## intermetallic La₂CoGa₈ (space group P4/mmm, #123)
DFT (LDA) results
remark: doubtful: it includes the strain energy of another functional's geometry
enthalpy of formation: -0.47 eV/atom

## Hg₂SiSe₄ (space group I4̄2m, #121)
r2SCAN+rVV10 results
enthalpy of formation: -0.35 eV/atom

## YCuOS (space group R3̄m, #166)
DFT-r2SCAN results
enthalpy of formation: -2.28 eV/atom

## CuAl₂PS₂ (space group I4̄m2, #119)
DFT-r2SCAN results
enthalpy of formation: -0.89 eV/atom

## intermetallic Ag₄Zn₃ (space group I4/mmm, #139)
DFT-r2SCAN results
enthalpy of formation: -0.03 eV/atom

## Rb₂CdGeSe₄ (space group I4̄2m, #121)
DFT-r2SCAN results
enthalpy of formation: -0.96 eV/atom

## Zn4HgSTe4 (space group R3m)
BLYP results
remark: doubtful: it includes the strain energy of another functional's geometry
enthalpy of formation: -0.43 eV/atom

## hafnium nickel silicide HfNiSi (space group Pnma, #62)
DFT-r2SCAN results
enthalpy of formation: -0.92 eV/atom

## Rh2CdIn3 (space group Fmmm)
DFT-HSE06 results
enthalpy of formation: -0.49 eV/atom

## potassium nickel plutonium oxide K₂NiPuO₆ (space group I4/mmm, #139)
r2SCAN+U results
enthalpy of formation: -1.88 eV/atom

## calcium manganese tungsten oxide Ca₃Mn₂WO₉ (space group P2₁/c, #14)
r2SCAN+U results
enthalpy of formation: -2.72 eV/atom

## intermetallic Ta₂RuPd₆ (space group C2/m, #12)
DFT-r2SCAN results
enthalpy of formation: -0.35 eV/atom

## Sc3Au2Zn (space group P4/mmm)
DFT (LDA) results
enthalpy of formation: -0.70 eV/atom

## Cu2TiSe2Te (space group Imm2)
r2SCAN+rVV10 results
enthalpy of formation: -0.52 eV/atom

## Ga₃AlNAs₃ (space group P3m1, #156)
DFT-r2SCAN results
enthalpy of formation: -0.28 eV/atom

## FrTl(SO₄)₂ (space group R3̄, #148)
DFT-r2SCAN results
enthalpy of formation: -1.51 eV/atom

## CsPbI₂F (space group P4/mmm, #123)
r2SCAN+rVV10 results
enthalpy of formation: -1.66 eV/atom

## In₅Al₂As₄Sb₃ (space group R3m, #160)
DFT-r2SCAN results
enthalpy of formation: -0.32 eV/atom

## niobium germanide Nb₄Ge₃ (space group I4/mmm, #139)
DFT-PBEsol results
enthalpy of formation: -0.35 eV/atom

## intermetallic ZrCrAl₄ (space group Pmma, #51)
DFT-r2SCAN results
enthalpy of formation: -0.18 eV/atom

## B32 LiIn
vdW-DF3-opt2 results
enthalpy of formation: -0.28 eV/atom

## Li4RhIrO6 (space group C2)
DFT-r2SCAN results
enthalpy of formation: -1.58 eV/atom

## Mg5STe4 (space group I-4m2)
LAK results
enthalpy of formation: -1.08 eV/atom

## Cs₂TiBr₂F₄ (space group I4/mmm, #139)
r2SCAN+rVV10 results
enthalpy of formation: -2.96 eV/atom

## rubidium iron hafnium sulfide RbFeHfS₃ (space group P1̄, #2)
DFT-r2SCAN results
enthalpy of formation: -1.43 eV/atom

## C₂₄H₃₈Br₂NiO₂P₂ (space group P1̄, #2)
r2SCAN+rVV10 results
enthalpy of formation: -0.20 eV/atom

## MoSbF₆ (space group P3̄, #147)
DFT-PBEsol results
remark: not the ground state; doubtful: the cells may be in different spin or electronic states, so their differences needn't come from the stated change
enthalpy of formation: -2.19 eV/atom

## copper magnesium iridium oxide CuMg₂IrO₆ (space group P2₁/c, #14)
DFT-r2SCAN results
enthalpy of formation: -1.61 eV/atom

## bismuth magnesium aluminum oxide Bi₂MgAlO₆ (space group P2₁/c, #14)
DFT-r2SCAN results
enthalpy of formation: -2.00 eV/atom

## intermetallic Ta₄NbMo₃ (space group Pmmm, #47)
DFT-r2SCAN results
enthalpy of formation: -0.14 eV/atom

## AlIn₃S₂Se₄ (space group P1, #1)
DFT (LDA) results
enthalpy of formation: -0.64 eV/atom

## TiNbZr4Zn6 (space group I4/mmm)
DFT-r2SCAN results
enthalpy of formation: -0.23 eV/atom